First-principles data

Formula  Symmetry  System  Theory  Electronic heat capacity coefficient γ [mJ/(mol K²)]
Sc$_3$Hf$_2$TaCo$_6$  Cmmm  -  PBEsol+DMFT  51.00
HfWTi$_2$O$_8$  Cmmm  -  PBEsol+DMFT  22.86
Nb$_3$Mo$_2$Pd  P4/mmm  -  PBEsol+DMFT  18.036
Zr$_4$NiCo  I422  -  PBEsol+DMFT  18.438
L10 VRh  -  -  PBEsol+DMFT  7.196
NiAl  Pmmn  -  PBEsol+DMFT  3.220
NiRhPdGa  F-43m  -  PBEsol+DMFT  33.088
SrNiPdSi  P-3m1  -  PBEsol+DMFT  6.128
TaSc$_2$Ru$_3$  P4/mmm  -  PBEsol+DMFT  4.038
VWS2Te2  P3m1, trigonal  lattice fixed to that of NbWS2Te2  PBEsol+DMFT  26.796
Co2Ni2GeSi  P4mm  -  PBEsol+DMFT  24.072
Sc3RhGaAl2SnGe  Ima2  -  PBEsol+DMFT  7.254